DFT results

Compound	Symmetry	Functional	Result
C15H14O4S	P-1, #2	r2SCAN+rVV10	electron effective mass at 8° from the a axis 13 mₑ; electron effective mass me* at 18° to [101] 30 mₑ
SrSbO2Cl	Cmcm, #63	DFT (r2SCAN)	electron effective mass along [001] 0.55 mₑ; electron effective mass along the a axis 0.95 mₑ; electron effective mass me* along the b direction 1.4 mₑ